Calculated properties

tetragonal Ag2FeF5 (silver iron fluoride) in No. 141; PBE+U; cell volume (32 atoms) 609.3 Å³
CsCl-type lithium auride; DFT (r2SCAN); cell volume 29.33 Å³; number of atoms in the cell 2
SrCaSc2Sb2O2 in Pmm2; PBEsol0+SOC; cell volume (8 atoms) 190.9 Å³
berndtite (stannic sulfide) in No. 164; PET-OMAD-S+D3(BJ) (machine-learned potential); cell volume 63.00 Å³; number of atoms in the cell 3
tetragonal dicopper sulfide (Cu2S) in No. 90; r2SCAN+D4; cell volume (6 atoms) 98.04 Å³
cubic spinel zinc gallium oxide; DFT (PBEsol); cell volume (56 atoms) 580.2 Å³
cubic Nb3Cr3N (niobium chromium nitride) in No. 227; DFT (PBEsol); cell volume 1464 Å³; number of atoms in the cell 112; volume per atom 13.07 Å³
monoclinic CaLaMnTiO6 in No. 7; r2SCAN+U; cell volume 234.4 Å³; number of formula units Z 2